Computed values

At the r2SCAN level, VPd6Te [P4/mmm] shows a modulus of elasticity in shear of 45.2 GPa, a modulus of elasticity of 124 GPa, a Poisson's ratio ν of 0.37, a density of 10.8 g/cm3, a bulk modulus B of 158 GPa and an A_U of 0.29.